First-principles data

| Crystal | Symmetry | Theory | V/N [Å³ per atom] |
|---|---|---|---|
| tetragonal GdRuAsO | P4/nmm | DFT-r2SCAN | 16.7 |